crystal	symmetry	functional	imaginary part of the interband dielectric function at 3 eV	imaginary part of the interband dielectric function at 5 eV
ScHfNi2Sb2	I-42d	r2SCAN	15	13